[DFT (r2SCAN)] AuZr2O2 (I4/mmm): unit-cell volume (Z = 2) = 148.9 Å³
[DFT (r2SCAN)] Ra2ZnMoO6 (Fm-3m): unit-cell volume = 557.6 Å³, number of atoms in the cell = 40
[DFT (r2SCAN)] CsFeMoO5 (P21): unit cell volume = 349.3 Å³, number of atoms in the cell = 16
[r²SCAN+rVV10] CsLi(N3)2 (P21/m): cell volume V = 286.4 Å³, number of atoms in the cell = 16
[Stillinger-Weber (force field)] wurtzite CdTe (P63mc): volume of the unit cell = 137.7 Å³, number of formula units Z = 2, volume per atom = 34.43 Å³
[r²SCAN+rVV10] BaRa3Te4 (Pm-3m): cell volume = 368.4 Å³, number of formula units Z = 1
[SevenNet-l3i5 (machine-learned potential)] HfZr2O6 (P-3m1): unit cell volume = 101.0 Å³, number of formula units Z = 1, volume per atom = 11.22 Å³
[GFN1-xTB (tight binding)] Al5PAs4 (Cm): cell volume V (20 atoms) = 431.5 Å³